Calculated properties

When orthorhombic CsLuCdSe<sub>3</sub> in Cmcm is calculated with HSEsol, the volume of the conventional unit cell is 723.8 Å³ and the number of atoms in the cell is 24.
When rock-salt AlAs in Fm-3m is calculated with DFT (PBEsol), the unit cell volume is 145.0 Å³, the number of formula units Z is 4 and the volume per atom is 18.13 Å³.
When Ba4SbI5 in Immm is calculated with r2SCAN+rVV10, the unit cell volume (Z = 2) is 955.8 Å³.
We ran B1WC on trigonal ZnCd<sub>5</sub>O<sub>6</sub> in P31m and found that its unit cell volume (12 atoms) is 182.8 Å³.
When triclinic BeRuNOF<sub>5</sub> in P-1 is calculated with optB86b-vdW, the unit cell volume is 238.5 Å³ and the number of formula units Z is 2.
When orthorhombic TiSi<sub>2</sub>C<sub>3</sub> in Imm2 is calculated with DFT (PBEsol), the volume of the unit cell is 134.2 Å³ and the number of formula units Z is 2.
When HfSnS3Se in Cm is calculated with PBE+D3(BJ), the cell volume (Z = 2) is 277.0 Å³ and the volume per atom is 23.08 Å³.
When orthorhombic Sr<sub>4</sub>PdAu<sub>3</sub> in Pmm2 is calculated with DFT (PBEsol), the volume of the conventional unit cell (Z = 1) is 223.9 Å³ and the volume per atom is 27.98 Å³.
We ran r2SCAN+rVV10 on orthorhombic AuSeBr in Pnma and found that its cell volume is 620.4 Å³, its number of atoms in the cell is 24 and its volume per atom is 25.85 Å³.
We ran r2SCAN+U on cubic Cs<sub>4</sub>Ag<sub>3</sub>CuF<sub>12</sub> in Im-3m and found that its cell volume is 675.6 Å³, its number of atoms in the cell is 40 and its volume per atom is 16.89 Å³.
We ran r2SCAN+rVV10 on monoclinic Mg<sub>9</sub>CdZn<sub>10</sub>O<sub>20</sub> in Pm and found that its unit cell volume is 476.0 Å³, its number of formula units Z is 1 and its volume per atom is 11.90 Å³.
When orthorhombic Ag<sub>2</sub>Nb<sub>2</sub>WO<sub>8</sub>F<sub>2</sub> in Aem2 is calculated with r2SCAN+rVV10, the unit cell volume (Z = 4) is 732.6 Å³.
When cubic Li<sub>3</sub>FeF<sub>6</sub> in Fm-3m is calculated with r2SCAN+U, the volume of the unit cell is 449.6 Å³, the number of atoms in the cell is 40 and the volume per atom is 11.24 Å³.
When cubic NbRh in Pm-3m is calculated with MACE-MPA-0 (machine-learned potential), the unit cell volume (2 atoms) is 33.11 Å³ and the volume per atom is 16.55 Å³.
We ran PET-MAD-S 1.6 (machine-learned potential) on rhombohedral Sn in R-3m (remark: doubtful: it relaxed to a cell whose proportions differ from the given one's by over 8%) and found that its cell volume V (hexagonal axes, 3 atoms) is 85.86 Å³.
We ran r2SCAN0 on monoclinic ScMoO<sub>4</sub> in C2/m and found that its volume of the conventional unit cell (24 atoms) is 269.8 Å³.
When triclinic Cd<sub>12</sub>S<sub>10</sub>TeSe in P1 is calculated with BLYP+D3, the volume of the unit cell (Z = 1) is 640.5 Å³.
We ran DFT (r2SCAN) on monoclinic Pb<sub>2</sub>MoO<sub>5</sub> in C2/m and found that its cell volume (Z = 4) is 550.7 Å³.
When tetragonal Zr<sub>4</sub>NiSi in I422 is calculated with DFT (r2SCAN), the cell volume V (12 atoms) is 226.9 Å³.
When YCuS2 in P21/c is calculated with r2SCAN+D4, the unit-cell volume is 293.8 Å³, the number of atoms in the cell is 16 and the volume per atom is 18.36 Å³.
When rhombohedral La<sub>2</sub>BiN in R-3m is calculated with r2SCAN+rVV10, the conventional cell volume (hexagonal axes, Z = 3) is 302.6 Å³ and the volume per atom is 25.22 Å³.
We ran DFT (r2SCAN) on tetragonal Cu<sub>4</sub>Hg<sub>8</sub>Ga<sub>3</sub>IrS<sub>16</sub> in I-4 and found that its unit cell volume (64 atoms) is 1406 Å³.
When ZnAl2GeAs4 in Cmc21 is calculated with DFT (r2SCAN), the cell volume V (Z = 4) is 727.0 Å³.
When tetragonal Ta<sub>2</sub>Co<sub>2</sub>Al in P4/mbm is calculated with SevenNet-0 (machine-learned potential), the cell volume V is 145.5 Å³ and the number of formula units Z is 2.